{"compound": "Y4Mg3Sn", "space_group": "Im-3m", "method": "r2SCAN meta-GGA", "unit cell volume (16 atoms) [Å³]": 429.4, "volume per atom [Å³]": 26.84}
{"compound": "In5AlSb4As2", "space_group": "Cm", "method": "DFT-LDA", "unit cell volume [Å³]": 737.2, "number of atoms in the cell": 24}